Calculated properties

* LiAgGa2Te4 [I-42m]: PET-OMAD-S+D3(BJ) (machine-learned potential) volume of the conventional unit cell (Z = 2) 449.9 Å³
* Sn [P63/mmc]: PET-OMAD-S (machine-learned potential) unit cell volume (8 atoms) 278.3 Å³